First-principles data

Q: What does PET-OMAD-S (machine-learned potential) give for B₈Mg₃Ti (P6/mmm)?
A: The formation energy is -0.34 eV per atom.

Task: estimate the DFT (LDA) result for 2H-S₂Sn (+0.5% biaxial strain in the (0001) plane).
Answer: mean atomic volume 21.8 Å^3/atom